## paranatrolite (Na2Al2Si3O10·3H2O)
DFT (r2SCAN) results
elastic stiffness constant C46: -6.3 GPa

## Sr7NbSi2N9 (P21/m, #11)
DFT (r2SCAN) results
elastic stiffness constant C46: 0.4 GPa

## XA-type Fe2NiAl
DFT (r2SCAN) results
elastic stiffness constant C11: 257 GPa
elastic stiffness constant C12: 144 GPa
elastic stiffness constant C44: 146 GPa

## ScFe3C (Pm-3m, #221)
DFT (r2SCAN) results
elastic stiffness constant C11: 243 GPa
elastic stiffness constant C12: 44.2 GPa
elastic stiffness constant C44: 49.1 GPa

## Sr2NiCuSb2 (P-6m2, #187)
r2SCAN+rVV10 results
elastic stiffness constant C11: 124 GPa
elastic stiffness constant C12: 54.2 GPa
elastic stiffness constant C13: 31.9 GPa
elastic stiffness constant C33: 78.0 GPa
elastic stiffness constant C44: 32.7 GPa

## Rb2Si2S5 (C2/c, #15)
r2SCAN+rVV10 results
elastic stiffness constant C46: 0.4 GPa

## Ca2Rh2ZnSn3 (Cm, #8)
DFT (r2SCAN) results
elastic stiffness constant C44: 61.6 GPa
elastic stiffness constant C55: 37.8 GPa
elastic stiffness constant C66: 27.9 GPa
elastic stiffness constant C15: 2.7 GPa
elastic stiffness constant C25: 1.2 GPa
elastic stiffness constant C35: 5.0 GPa

## SrAg2SiSe2S2 (C2, #5)
DFT (r2SCAN) results
elastic stiffness constant C46: 0.4 GPa

## HfAuZn2 (Cmcm, #63)
DFT (r2SCAN) results
elastic stiffness constant C44: 54.9 GPa
elastic stiffness constant C55: 95.6 GPa
elastic stiffness constant C66: 48.6 GPa

## Mg2Zr3PdPt2Al (Amm2)
DFT (r2SCAN) results
elastic stiffness constant C44: 49.9 GPa
elastic stiffness constant C55: 72.2 GPa
elastic stiffness constant C66: 62.7 GPa

## Zr2B3 (Cmcm, #63)
DFT (r2SCAN) results
elastic stiffness constant C11: 401 GPa
elastic stiffness constant C12: 119 GPa
elastic stiffness constant C13: 90.3 GPa
elastic stiffness constant C22: 412 GPa
elastic stiffness constant C23: 72.7 GPa
elastic stiffness constant C33: 497 GPa

## ordered Ta0.5Nb0.5W (P4/mmm, #123)
DFT (r2SCAN) results
elastic stiffness constant C11: 381 GPa
elastic stiffness constant C12: 186 GPa
elastic stiffness constant C13: 185 GPa
elastic stiffness constant C33: 378 GPa
elastic stiffness constant C44: 60.3 GPa
elastic stiffness constant C66: 61.9 GPa

## Hf3VMn8 (P3m1)
DFT (r2SCAN) results
elastic stiffness constant C11: 219 GPa
elastic stiffness constant C12: 25.9 GPa
elastic stiffness constant C13: 20.3 GPa
elastic stiffness constant C33: 221 GPa
elastic stiffness constant C44: 83.2 GPa
elastic stiffness constant C14: -2.0 GPa

## SrCaAl2 (Amm2)
DFT (r2SCAN) results
elastic stiffness constant C44: 21.5 GPa
elastic stiffness constant C55: 18.1 GPa
elastic stiffness constant C66: 29.3 GPa

## SrLaPdPt (Amm2, #38)
DFT (r2SCAN) results
elastic stiffness constant C44: 19.6 GPa
elastic stiffness constant C55: 31.8 GPa
elastic stiffness constant C66: 28.3 GPa

## Ba2Mg2As2O (C2/m, #12)
DFT (r2SCAN) results
elastic stiffness constant C44: 31.2 GPa
elastic stiffness constant C55: 37.9 GPa
elastic stiffness constant C66: 33.8 GPa
elastic stiffness constant C15: -0.5 GPa
elastic stiffness constant C25: 10.7 GPa
elastic stiffness constant C35: 0.4 GPa

## WPt6Zn (P4/mmm)
DFT (r2SCAN) results
elastic stiffness constant C11: 361 GPa
elastic stiffness constant C12: 206 GPa
elastic stiffness constant C13: 213 GPa
elastic stiffness constant C33: 347 GPa
elastic stiffness constant C44: 120 GPa
elastic stiffness constant C66: 127 GPa

## Ba2Cu2RhF12 (P-1)
DFT (r2SCAN) results
elastic stiffness constant C11: 92.2 GPa
elastic stiffness constant C12: 51.8 GPa
elastic stiffness constant C13: 50.8 GPa
elastic stiffness constant C22: 106 GPa
elastic stiffness constant C23: 45.9 GPa
elastic stiffness constant C33: 87.7 GPa

## Mg2RhSi (P63/mmc, #194)
DFT (r2SCAN) results
elastic stiffness constant C11: 235 GPa
elastic stiffness constant C12: 105 GPa
elastic stiffness constant C13: 42.3 GPa
elastic stiffness constant C33: 125 GPa
elastic stiffness constant C44: 69.7 GPa

## BaAl2(P2O7)2 (P-1, #2)
DFT (r2SCAN) results
elastic stiffness constant C11: 171 GPa
elastic stiffness constant C12: 49.0 GPa
elastic stiffness constant C13: 21.0 GPa
elastic stiffness constant C22: 184 GPa
elastic stiffness constant C23: 20.9 GPa
elastic stiffness constant C33: 122 GPa

## AgCu2O4 (P-1, #2)
DFT (r2SCAN) results
elastic stiffness constant C44: 28.3 GPa
elastic stiffness constant C55: 21.3 GPa
elastic stiffness constant C66: 55.7 GPa
elastic stiffness constant C14: 14.4 GPa
elastic stiffness constant C15: 9.5 GPa
elastic stiffness constant C16: -27.9 GPa

## Ba3CaBi2O9 (P-3m1, #164)
DFT (r2SCAN) results
elastic stiffness constant C11: 198 GPa
elastic stiffness constant C12: 63.1 GPa
elastic stiffness constant C13: 69.7 GPa
elastic stiffness constant C33: 194 GPa
elastic stiffness constant C44: 72.1 GPa
elastic stiffness constant C14: -10.6 GPa

## Sc4BSe3 (Cmmm)
DFT (r2SCAN) results
elastic stiffness constant C44: 55.6 GPa
elastic stiffness constant C55: 80.9 GPa
elastic stiffness constant C66: 57.4 GPa

## Co2ZnGa5 (P42/m, #84)
DFT (r2SCAN) results
elastic stiffness constant C11: 224 GPa
elastic stiffness constant C12: 61.4 GPa
elastic stiffness constant C13: 78.9 GPa
elastic stiffness constant C33: 147 GPa
elastic stiffness constant C44: 83.8 GPa
elastic stiffness constant C66: 78.4 GPa

## C18H20N4O8 (P-1)
r2SCAN+rVV10 results
elastic stiffness constant C24: -0.8 GPa
elastic stiffness constant C25: -0.3 GPa
elastic stiffness constant C26: 0.0 GPa
elastic stiffness constant C34: 4.5 GPa
elastic stiffness constant C35: -0.1 GPa
elastic stiffness constant C36: -2.7 GPa

## Li5OsO6 (C2/m, #12)
DFT (r2SCAN) results
elastic stiffness constant C46: -9.5 GPa

## LiGaI3 (P21/m, #11)
r2SCAN+rVV10 results
elastic stiffness constant C11: 30.6 GPa
elastic stiffness constant C12: 8.9 GPa
elastic stiffness constant C13: 7.7 GPa
elastic stiffness constant C22: 27.0 GPa
elastic stiffness constant C23: 9.4 GPa
elastic stiffness constant C33: 28.6 GPa

## HfZrAuN (Cmcm, #63)
DFT (r2SCAN) results
elastic stiffness constant C11: 323 GPa
elastic stiffness constant C12: 93.9 GPa
elastic stiffness constant C13: 116 GPa
elastic stiffness constant C22: 309 GPa
elastic stiffness constant C23: 145 GPa
elastic stiffness constant C33: 352 GPa

## MnTa2S6 (C2/m, #12)
r2SCAN+rVV10 results
elastic stiffness constant C46: 0.3 GPa

## La2AuGa3 (Pmm2)
DFT (r2SCAN) results
elastic stiffness constant C11: 70.5 GPa
elastic stiffness constant C12: 64.5 GPa
elastic stiffness constant C13: 51.5 GPa
elastic stiffness constant C22: 128 GPa
elastic stiffness constant C23: 55.0 GPa
elastic stiffness constant C33: 152 GPa

## Ag2HgGeTeS3 (Cm, #8)
r2SCAN+rVV10 results
elastic stiffness constant C46: -0.7 GPa

## Y2ScZn6 (P6/mmm)
DFT (r2SCAN) results
elastic stiffness constant C11: 171 GPa
elastic stiffness constant C12: 43.2 GPa
elastic stiffness constant C13: 46.8 GPa
elastic stiffness constant C33: 100 GPa
elastic stiffness constant C44: 47.1 GPa